SnO (tin monoxide) in Pmn2_1, no. 31; r2SCAN meta-GGA; explicit (electron-phonon) part of the temperature derivative of the energy gap at 300 K -0.59 meV/K; band gap ZPR at fixed lattice parameters -148 meV; constant-volume vibrational band-gap renormalisation at 300 K -281 meV
CdCuAgSiS4 in I-4, no. 82; r2SCAN meta-GGA; bandgap temperature coefficient dE_g/dT at 300 K -0.32 meV/K; ΔEg(ZPR) -103 meV; total bandgap shift (zero-point + thermal) at 300 K -155 meV; change in band gap from 0 to 300 K -52 meV; average electronic permittivity εel 6.50
ordered In0.25Al0.75N in Cm, no. 8; r2SCAN meta-GGA; bandgap temperature coefficient dE_g/dT at 300 K -0.44 meV/K; ΔEg(ZPR) -324 meV; total bandgap shift (zero-point + thermal) at 300 K -395 meV; change in band gap from 0 to 300 K -71 meV; average electronic permittivity εel 4.80
trigonal yttrium oxyfluoride; r2SCAN meta-GGA; explicit (electron-phonon) part of the temperature derivative of the energy gap at 300 K -0.84 meV/K; band gap ZPR at fixed lattice parameters -719 meV; constant-volume vibrational band-gap renormalisation at 300 K -836 meV